DFT results

crystal & symmetry & system & functional & remark & result \\
\hline
InSe$_{3}$Si & R$\bar{3}$, no. 148 & - & G0W0@r²SCAN (with r²SCAN's spin-orbit coupling added) & - & calculated G0W0+SOC direct band gap 2.04 eV; calculated G₀W₀+SOC gap difference E$_{g}$(direct) − E$_{g}$(fundamental) 0.30 eV \\
iron(III) selenide (Fe$_{2}$Se$_{3}$) & C2/m, no. 12 & at 300 K & r²SCAN & - & median heat-carrier MFP 4.9 nm; median v$_{g}$ of heat-carrying phonons 1.8 km s⁻¹; median relaxation time τ of the heat carriers 2.7 ps \\
sodium ditungstate (Na$_{2}$W$_{2}$O$_{7}$) & Cmc2$_{1}$, no. 36 & - & r²SCAN & - & maximum polar LO phonon wavenumber 973 1/cm \\
UCu2LiCl8 & P-1 & - & r²SCAN+U shifted to the HSE06 gap & - & calculated offset of the absorption onset above the band gap 0.00 eV; threshold energy for direct absorption of 10 per micrometer 1.77 eV; linear absorption coefficient (direct transitions, 589 nm) 13 per μm; ideal solar conversion efficiency of a 0.5 micron thick PV cell without phonon-assisted absorption 27.2 % \\
fresnoite (Ba$_{2}$O$_{8}$Si$_{2}$Ti) & - & Ti-on-Si antisite defect, in the growth that favours it most & r²SCAN with HSE06 band edges & further charges may be stable & formation energy at the VBM for charge state +2 -0.46 eV; formation energy at the VBM for charge state +1 -0.13 eV; formation energy at the VBM for charge state 0 0.86 eV; formation energy at the VBM for charge state -1 6.00 eV; formation energy at the VBM for charge state -2 11.87 eV \\
MnPd2As & Fm-3m & - & r²SCAN & - & manganese site moment 4.18 μB; palladium site moment 0.07 μB; arsenic site moment -0.06 μB \\
intermetallic SrPd$_{3}$Cu$_{2}$ & P6/mmm, no. 191 & - & PBEsol & without LO-TO splitting & highest phonon wavenumber at q = 0 (without LO–TO splitting) 262 1/cm \\
ZrCoGe2 & P4/nmm & - & r²SCAN & metallic, and in good metals electrons carry most of the heat & κ$_{el}$ at 300 K from the Wiedemann–Franz relation 36 W/m·K; K/μ 1.40; longitudinal sound velocity 5.51 km s⁻¹; transverse acoustic velocity 3.33 km s⁻¹; v$_{m}$ 3.68 km s⁻¹; Debye temperature (Θ$_{D}$) 433 K; κ$_{L}$,min 1.1 W/m·K \\
ordered ScTe$_{0.5}$S$_{0.5}$ & R3m, no. 160 & - & PET-OMat-S (machine-learned potential) & without LO-TO splitting & highest phonon wavenumber at q = 0 (without LO–TO splitting) 322 1/cm \\
AsBa$_{6}$I$_{3}$Se$_{2}$ & C2/m, no. 12 & - & r²SCAN+rVV10 & - & average Bader volume per Ba atom 30.3 Å3; average Bader volume per As atom 46.7 Å3; average Bader volume per Se atom 43.1 Å3; average Bader volume per I atom 52.2 Å3 \\
Sr5Se7 & P-1 & - & r²SCAN+SOC & - & spin-orbit-induced spin splitting in the valence band 0.00 meV; k-linear spin-splitting coefficient of the valence band 0.00 eV Å; spin splitting Δ$_{CB}$ 0.00 meV; conduction band spin splitting parameter α$_{c}$ 0.00 eV Å \\
intermetallic Ti$_{5}$Ta$_{2}$Pd & Fmm2, no. 42 & - & r²SCAN & - & net spin moment with SOC 0.27 μB per formula unit \\